Calculated properties

## TlCu5V3O13 (thallium copper vanadium oxide) (space group P-1, #2)
r²SCAN+U results
convex hull distance ΔE_hull: 3 meV atom⁻¹
crystallographic density D_x: 5.47 g/cm3
ΔH_f (incl. SOC): -1.560 eV/atom